{"formula": "tin molybdenum oxide SnMo2O8", "sg": "P2/c", "xc": "Boltzmann equation in the hybrid HSE06", "share of the lattice thermal conductivity that is tunnelling between modes in HSE06 at 300 K [%]": 6.12, "ratio of the best direction's lattice thermal conductivity to the worst's at 300 K by the Boltzmann equation in HSE06": 1.39, "lattice thermal conductivity in its worst direction at 300 K by the Boltzmann equation in HSE06 [W/(m K)]": 5.16, "mean width of the phonons, as a share of their frequency, in HSE06 at 300 K [%]": 1.7, "mean lattice thermal conductivity at 300 K by the Boltzmann equation in HSE06 [W/(m K)]": 6.08}
{"formula": "strontium tin selenide SrSnSe2", "sg": "P21/m", "xc": "r2SCAN+rVV10 shifted to the HSE06 gap", "refractive index at long wavelengths": 3.31, "electronic permittivity": 11.0, "refractive index at 589 nm": 3.70, "birefringence at long wavelengths": 0.669, "birefringence at 589 nm": 0.679, "onset of direct absorption at 1 per μm [eV]": 0.96}
{"formula": "MoIrSi", "sg": "Pnma", "case": "on the lattice of MoCoSi", "xc": "HSEsol+SOC", "density of states within about 0.4 eV of the Fermi level [states/eV per atom]": 0.430}
{"formula": "ordered TcSe0.5S1.5", "sg": "P-1", "xc": "r2SCAN+rVV10", "field gradient Vzz (Se) [×10²¹ V/m²]": -10.8, "field gradient's asymmetry (Se)": 0.29}